Task: estimate the DFT (PBE) result for Ta2Ga (space group P63/mmc).
Answer: volume of the conventional unit cell 102.3 Å³ and number of atoms in the cell 6

Task: estimate the vdW-DF3-opt2 result for NbO (space group P4/nmm).
Answer: unit cell volume (Z = 2) 46.24 Å³

Q: What does HSE06 hybrid DFT give for AgScIrPt (space group F-43m)?
A: The volume of the conventional unit cell (Z = 4) is 262.3 Å³.

Task: estimate the DFT (PBEsol) result for CsAuSe (space group Cmcm).
Answer: unit cell volume (12 atoms) 424.3 Å³